DFT results

Calculations on tetragonal La8ZnBi5 (I-4) with r2SCAN+rVV10 yield a shear modulus of 22.8 GPa, a Young's modulus of 58.6 GPa, a Poisson ratio of 0.29, a density of 7.91 g/cm³, a hydrostatic bulk modulus of 45.3 GPa and a universal anisotropy index of 0.30.
Calculations on hexagonal HfZrSbP (P63mc) with DFT-r2SCAN yield a shear modulus of 74.1 GPa, a Young's modulus of 186 GPa, a Poisson ratio of 0.25, a density of 8.38 g/cm³, a hydrostatic bulk modulus of 124 GPa and a universal anisotropy index of 0.74.
With DFT-r2SCAN, we obtain for orthorhombic NbPdSi (Pnma) a shear modulus of 89.2 GPa, a Young's modulus of 234 GPa, a Poisson ratio of 0.31, a density of 8.36 g/cm³, a hydrostatic bulk modulus of 208 GPa and a universal anisotropy index of 0.46.
Calculations on hexagonal Li2Ca with DFT-r2SCAN yield a shear modulus of 8.2 GPa, a Young's modulus of 21.0 GPa, a Poisson ratio of 0.28, a density of 1.05 g/cm³, a hydrostatic bulk modulus of 15.7 GPa and a universal anisotropy index of 0.04.
Calculations on Al2Si2O7 (C2/m) with DFT-r2SCAN yield a shear modulus of 76 GPa and a Young's modulus of 202 GPa.
With DFT-r2SCAN, we obtain for orthorhombic Y3Ru (Pnma) a shear modulus of 28.0 GPa, a Young's modulus of 72.9 GPa, a Poisson ratio of 0.30, a density of 5.69 g/cm³, a hydrostatic bulk modulus of 61.8 GPa and a universal anisotropy index of 0.21.
Calculations on hexagonal MnPtGa (P63/mmc) with DFT-r2SCAN yield a shear modulus of 47.6 GPa, a Young's modulus of 129 GPa, a Poisson ratio of 0.36, a density of 11.7 g/cm³, a hydrostatic bulk modulus of 146 GPa and a universal anisotropy index of 0.77.
Calculations on tetragonal MnGa (I41/amd) with DFT-r2SCAN yield a shear modulus of 60 GPa and a Young's modulus of 153 GPa.